Within r2SCAN, La3O6Zn (#36) (remark: has imaginary modes; may be too low, without LO-TO splitting) is found to have a frequency of the highest phonon mode of 551 cm-1.

Within r²SCAN+rVV10, CrSiSe3 (R-3) is found to have a frequency of the highest phonon mode of 578 cm-1, a mean phonon frequency of 211 cm-1, a ΘD from the first moment of the phonon DOS of 405 K, a largest phonon band gap of 134 cm-1, a zero-point energy of 39.3 meV/atom and a constant-volume specific heat (Cv, 298 K) of 0.354 J/(g K).

TbGa3 (P63/mmc) was studied in r2SCAN, where its frequency of the highest phonon mode equals 209 cm-1, its mean phonon frequency equals 131 cm-1, its ΘD from the first moment of the phonon DOS equals 251 K, its largest phonon band gap equals 0 cm-1, its zero-point energy equals 24.3 meV/atom and its constant-volume specific heat (Cv, 298 K) equals 0.261 J/(g K).

As2Cs2Pd (#63) was studied in r²SCAN+rVV10, where its frequency of the highest phonon mode equals 291 cm-1, its mean phonon frequency equals 103 cm-1, its ΘD from the first moment of the phonon DOS equals 198 K, its largest phonon band gap equals 47 cm-1, its zero-point energy equals 19.2 meV/atom and its constant-volume specific heat (Cv, 298 K) equals 0.232 J/(g K).

Within r2SCAN, CaSiSr (#62) is found to have a frequency of the highest phonon mode of 277 cm-1, an ωLO,max at Γ of 277 cm-1, a mean phonon frequency of 152 cm-1, a ΘD from the first moment of the phonon DOS of 292 K, a largest phonon band gap of 0 cm-1 and a zero-point energy of 28.3 meV/atom.

Within r2SCAN, BiGa2O8Ru (#65) is found to have a frequency of the highest phonon mode of 770 cm-1, a mean phonon frequency of 374 cm-1, a ΘD from the first moment of the phonon DOS of 717 K, a largest phonon band gap of 0 cm-1, a zero-point energy of 69.5 meV/atom and a constant-volume specific heat (Cv, 298 K) of 0.389 J/(g K).

pekovite (B2O8Si2Sr) was studied in r2SCAN, where its frequency of the highest phonon mode equals 1217 cm-1, its ωLO,max at Γ equals 1217 cm-1, its mean phonon frequency equals 575 cm-1, its ΘD from the first moment of the phonon DOS equals 1103 K, its largest phonon band gap equals 14 cm-1 and its zero-point energy equals 107.0 meV/atom.

NiO6ScSr3 (#15) was studied in r²SCAN+U, where its frequency of the highest phonon mode equals 602 cm-1, its ωLO,max at Γ equals 598 cm-1, its mean phonon frequency equals 302 cm-1, its ΘD from the first moment of the phonon DOS equals 580 K, its largest phonon band gap equals 0 cm-1 and its zero-point energy equals 56.2 meV/atom.

Within r²SCAN+U+rVV10, double perovskite cesium sodium iron chloride (#225) is found to have a frequency of the highest phonon mode of 307 cm-1, an ωLO,max at Γ of 305 cm-1, a mean phonon frequency of 138 cm-1, a ΘD from the first moment of the phonon DOS of 265 K, a largest phonon band gap of 18 cm-1 and a zero-point energy of 25.6 meV/atom.

Within r2SCAN, Al2S5SeZn3 (#146) is found to have a frequency of the highest phonon mode of 477 cm-1, an ωLO,max at Γ of 477 cm-1, a mean phonon frequency of 234 cm-1, a ΘD from the first moment of the phonon DOS of 449 K, a largest phonon band gap of 44 cm-1 and a zero-point energy of 43.5 meV/atom.

Within r2SCAN, Cu2Mg3P4Zn2 (#164) (remark: may be too low, without LO-TO splitting) is found to have a frequency of the highest phonon mode of 382 cm-1.

CuBF4 (copper(I) tetrafluoroborate) (#14) was studied in r2SCAN, where its frequency of the highest phonon mode equals 1224 cm-1, its ωLO,max at Γ equals 1224 cm-1, its mean phonon frequency equals 409 cm-1, its ΘD from the first moment of the phonon DOS equals 785 K, its largest phonon band gap equals 210 cm-1 and its zero-point energy equals 76.1 meV/atom.

Sr2YNbO6 (strontium yttrium niobate) (#14) was studied in r2SCAN, where its frequency of the highest phonon mode equals 780 cm-1, its mean phonon frequency equals 300 cm-1, its ΘD from the first moment of the phonon DOS equals 575 K, its largest phonon band gap equals 145 cm-1, its zero-point energy equals 55.8 meV/atom and its constant-volume specific heat (Cv, 298 K) equals 0.451 J/(g K).

Within r2SCAN, LaS6Y3 (#11) is found to have a frequency of the highest phonon mode of 359 cm-1, an ωLO,max at Γ of 359 cm-1, a mean phonon frequency of 191 cm-1, a ΘD from the first moment of the phonon DOS of 366 K, a largest phonon band gap of 0 cm-1 and a zero-point energy of 35.5 meV/atom.

Br7Nb3S (#156) was studied in r²SCAN+rVV10, where its frequency of the highest phonon mode equals 439 cm-1, its ωLO,max at Γ equals 438 cm-1, its mean phonon frequency equals 171 cm-1, its ΘD from the first moment of the phonon DOS equals 328 K, its largest phonon band gap equals 81 cm-1 and its zero-point energy equals 31.8 meV/atom.

BS3Y (#14) was studied in r2SCAN, where its frequency of the highest phonon mode equals 901 cm-1, its ωLO,max at Γ equals 901 cm-1, its mean phonon frequency equals 308 cm-1, its ΘD from the first moment of the phonon DOS equals 590 K, its largest phonon band gap equals 340 cm-1 and its zero-point energy equals 57.2 meV/atom.